{"compound": "BGa2InSb4", "space_group": "Pm", "method": "GGA-PBEsol", "remark": "doubtful: the average over energy may be far from the value at the Fermi level itself, and can even change the other way", "electronic DOS in a window of about ±0.2 eV centered on the Fermi energy [states/eV per atom]": 0.068}
{"compound": "Al3Ga2Mg3Pd", "space_group": "P-62m", "method": "r2SCAN-L", "remark": "doubtful", "electronic DOS in a window of about ±0.2 eV centered on the Fermi energy [states/eV per atom]": 0.356}
{"compound": "AlPbZnZr", "space_group": "Pmmm", "system": "-2.4% (001) biaxial strain, out-of-plane dimension fixed", "method": "GGA-PBEsol", "electronic DOS in a window of about ±0.2 eV centered on the Fermi energy [states/eV per atom]": 0.422, "strain energy per atom [meV atom⁻¹]": 15.59, "mean in-plane stress σ∥ (positive = tensile) [GPa]": -5.385}
{"compound": "HfNi6Ge6", "space_group": "P6/mmm", "system": "(10-11) surface, 3.8 Å film", "method": "r²SCAN", "electronic DOS in a window of about ±0.2 eV centered on the Fermi energy [states/eV per atom]": 0.980}